Al8As7Sb (Cm), Pb substituting for Al (site 5 of 8), 1 in 16 by DFT-r2SCAN -> lattice constant a 13.56 Å, lattice constant b 4.095 Å, lattice constant c 14.18 Å, mean distance from the doped site to its 4 nearest neighbours 2.787 Å, change in volume per atom 2.518 %
Sc₃In₂GaN₆ (P3m1, #156) by DFT-r2SCAN -> lattice constant a 3.493 Å, lattice constant c 16.19 Å, density 5.031 g/cm³, mean distance to the nearest neighbour 2.073 Å
B₅N₂PAs₂ (R3m, #160) by DFT-r2SCAN -> lattice constant a 3.077 Å, lattice constant c 37.27 Å, density 4.285 g/cm³, mean distance to the nearest neighbour 1.771 Å
CsAg₅Te₃ (P4₂/mnm, #136) by DFT-PBE -> lattice constant a 14.887 Å, lattice constant c 4.647 Å [lab value: a = 14.67, c = 4.6 Å]
RaIn₂P₂ (P6₃/mmc, #194), Cd dopant on an In site, 1/12 substitution by DFT-r2SCAN -> lattice constant a 4.239 Å, lattice constant c 18.70 Å, mean distance from the doped site to its 4 nearest neighbours 2.693 Å, change in volume per atom 0.134 %
Cd2Mg2SeTe3 (P3m1) by DFT-r2SCAN -> lattice constant a 4.518 Å, lattice constant c 14.76 Å, density 4.679 g/cm³, mean distance to the nearest neighbour 2.746 Å
antifluorite Rb₂O by LAK -> lattice constant a 6.764 Å [lab value: a = 6.74 Å (fluorite, X-ray diffraction)]
Rb₂Po₃ (Cc, #9), Ba dopant on a Rb site (site 2 of 2), 1/12 substitution by DFT-r2SCAN -> lattice constant a 8.865 Å, lattice constant b 11.58 Å, lattice constant c 8.556 Å, mean distance from the doped site to its 9 nearest neighbours 3.796 Å, change in volume per atom -1.445 %
BiNbO₄ (Cmc2₁, #36) by DFT-r2SCAN -> lattice constant a 3.915 Å, lattice constant b 15.10 Å, lattice constant c 5.645 Å, density 7.281 g/cm³, mean distance to the nearest neighbour 2.014 Å [lab value: BiNbO4 (phase not stated): density 7.297 g/cm³ (from XRD lattice parameters)]
Na₂Ga₂SeTe₃ (Fmm2, #42) by DFT-PBEsol -> lattice constant a 6.653 Å, lattice constant b 11.36 Å, lattice constant c 11.21 Å, density 5.073 g/cm³, mean distance to the nearest neighbour 2.742 Å, shortest distance from Ga to its first shell of neighbours 2.448 Å
Ti₆CSb (R3̄, #148) by DFT-r2SCAN -> lattice constant a 8.004 Å, lattice constant c 7.022 Å, density 5.383 g/cm³, mean distance to the nearest neighbour 2.186 Å
InF₃ (R3̄c, #167) by PBE+D3 -> lattice constant a 5.336 Å, lattice constant c 14.725 Å [lab value: a = 5.419, c = 14.43 Å (VF3 type)]
Sc2IrAg (P4/mmm) by DFT-r2SCAN -> lattice constant a 4.715 Å, lattice constant c 3.229 Å
WC-type TaAs by DFT-r2SCAN -> lattice constant a 3.412 Å, lattice constant c 3.453 Å, density 12.21 g/cm³, mean distance to the nearest neighbour 2.619 Å
NbMoCr₃C₂ (Cm, #8), +1% [001] uniaxial strain by DFT-r2SCAN -> lattice constant a 8.519 Å, lattice constant b 2.913 Å, lattice constant c 6.702 Å, density 8.135 g/cm³, mean distance to the nearest neighbour 2.125 Å, shortest distance from Cr to its first shell of neighbours 2.029 Å
Y4RuNi3 (P4/mmm) by DFT-r2SCAN -> lattice constant a 3.379 Å, lattice constant c 13.48 Å, density 6.828 g/cm³, mean distance to the nearest neighbour 2.913 Å